TiRh₂Al₅ (space group Cm) / HSE06 hybrid DFT / unit cell volume: 237.0 Å³ / number of atoms in the cell: 16
NaAuH₂ (space group R-3m) / r2SCAN meta-GGA / unit cell volume (hexagonal axes, 12 atoms): 173.4 Å³
Ta₂O₃(C₂O₄)₂ (space group C2/m) / r²SCAN+rVV10 / unit cell volume: 465.1 Å³ / number of formula units Z: 2 / volume per atom: 13.68 Å³
CaCdF₄ (space group P4/mmm) / GGA-PBE / unit cell volume (6 atoms): 83.12 Å³
rutile GeO2 (space group P42/mnm) / PET-OMat-S (machine-learned potential) / unit cell volume (Z = 2): 58.56 Å³
Fr2TlGaF6 (space group Fm-3m) / r2SCAN meta-GGA / unit cell volume (Z = 4): 789.6 Å³ / volume per atom: 19.74 Å³
Mn₉Si₂Ge (space group P-3m1) / HSE06 hybrid DFT (remark: doubtful) / unit cell volume (Z = 1): 196.4 Å³
Ca₄RhAu₂ (space group R-3m) / r2SCAN meta-GGA / unit cell volume (hexagonal axes, Z = 3): 532.4 Å³ / volume per atom: 25.35 Å³
Ca2NF (space group Fd-3m) / r2SCAN meta-GGA / unit cell volume: 985.5 Å³ / number of formula units Z: 16
Zn₂SnSiN₄ (space group Pc) / PBE+D3(BJ) / unit cell volume: 191.6 Å³ / number of formula units Z: 2
C11H16Cl3N5Pd (space group P-1) / r²SCAN+rVV10 / unit cell volume: 723.6 Å³ / number of formula units Z: 2
wurtzite ZnSe / r²SCAN+rVV10 / unit cell volume: 89.80 Å³ / number of formula units Z: 2
BaCuSb (space group P6₃/mmc) / r2SCAN meta-GGA / unit cell volume (6 atoms): 175.4 Å³
TlPbTa₂O₅F₃ (space group P2₁/c) / r2SCAN meta-GGA / unit cell volume: 731.0 Å³ / number of atoms in the cell: 48
Ag₅Cu₄ (space group I4/mmm) / EAM (force field) / unit cell volume: 271.6 Å³ / number of formula units Z: 2
K₃PdH₃ (space group P4/mmm) / r²SCAN+rVV10 / unit cell volume (7 atoms): 145.1 Å³
Y₄B₃ (space group P2₁/c) / r2SCAN meta-GGA / unit cell volume: 1160 Å³ / number of formula units Z: 8
Mg₂Sn₅ZnO₈ (space group P4mm) / rev-vdW-DF2 / unit cell volume (16 atoms): 264.8 Å³ / volume per atom: 16.55 Å³
melilite-type Gd₂Be₂GeO₇ / r2SCAN meta-GGA / unit cell volume (24 atoms): 268.8 Å³
Fe₄CoAl₅ (space group P4/mmm) / r2SCAN meta-GGA / unit cell volume: 123.1 Å³ / number of formula units Z: 1
ordered Ba₁.₅Ca₀.₅Pb (space group Ibam) / r2SCAN meta-GGA / unit cell volume (24 atoms): 1055 Å³ / volume per atom: 43.96 Å³
Sc₂MoZn (space group P4/mmm) / r²SCAN+rVV10 / unit cell volume (Z = 1): 72.95 Å³
NiAs-type TiS / MACE-MPA-0 (machine-learned potential) / unit cell volume (Z = 2): 59.37 Å³
C₃NH₅Br (space group P-1) / DFT-LDA (remark: doubtful: it relaxed to a cell whose proportions differ from the given one's by over 8%) / unit cell volume: 196.3 Å³ / number of atoms in the cell: 20